DFT results

| compound | space group | method | result |
|---|---|---|---|
| ordered CuAl0.5In0.5W2O8 | C2 | PET-MAD-S 1.6 (machine-learned potential) | unit cell volume 532.8 Å³; number of atoms in the cell 48 |
| Cu3AsS4 | P-43m | AM05 | unit cell volume (Z = 1) 143.7 Å³ |
| HfTaNbIr intermetallic | F-43m | DFT (PBEsol) | cell volume (Z = 4) 270.7 Å³ |
| Nb8Au intermetallic | I4/mmm | DFT (r2SCAN) | unit cell volume (Z = 2) 322.8 Å³ |
| lithium chromium oxide Li4CrO4 | Cmcm | DFT (r2SCAN) | cell volume V (36 atoms) 344.9 Å³ |
| Ca2Co2GeC | Immm | DFT (r2SCAN) | unit cell volume (Z = 2) 210.2 Å³ |
| calcium platinum gallium silicide CaPt2GaSi | P4/nmm | SCAN | unit cell volume 175.1 Å³; number of atoms in the cell 10 |
| Y3Te2S2 | C2/m | PET-OMat-S (machine-learned potential) | unit-cell volume (14 atoms) 392.2 Å³ |
| CuAsSe | Pnma | DFT (r2SCAN) | cell volume V 257.3 Å³; number of formula units Z 4; volume per atom 21.45 Å³ |
| IrCuAl2 intermetallic | P-6m2 | r2SCAN+rVV10 | volume of the conventional unit cell 54.93 Å³; number of atoms in the cell 4 |
| magnesium hafnium phosphide MgHf3P4 | P2/c | DFT (r2SCAN) | unit cell volume 289.6 Å³; number of atoms in the cell 16; volume per atom 18.10 Å³ |
| Ag2Ga2SSe3 | C2 | hybrid DFT (HSE06) | volume of the conventional unit cell 387.7 Å³; number of formula units Z 2 |